| Compound | Space group | Case | Functional | Remark | Mean atomic volume [Å3/atom] |
|---|---|---|---|---|---|
| RhRuZr6 | #139 | under biaxial strain of -1.2% in the (001) plane | GGA-PBEsol | - | 19.3 |
| Ga5RuO4 | P21/c | - | r²SCAN | - | 11.8 |
| Zn5Fe | #155 | - | N12 | not the ground state | 13.2 |
| Ga2Rh | #123 | - | LDA | - | 16.3 |
| ordered ScSe0.5S0.5 | #194 | - | r²SCAN | - | 19.2 |
| NbMnSe4 | #10 | - | r2SCAN+rVV10 | - | 22.4 |
| ZnInYLa | #216 | - | HSE | - | 27.2 |
| AlGaFe3 | #166 | - | r²SCAN | - | 13.7 |
| PdCo3Sb12 | #148 | - | r²SCAN | - | 24.1 |
| Ir3La2Sb4 | #62 | - | r²SCAN | - | 23.2 |
| Mn2BiNaCl8 | #10 | - | r2SCAN+U+rVV10 | - | 24.6 |
| ordered Sn0.25Ge0.25Si0.5 | #2 | - | r²SCAN | - | 24.4 |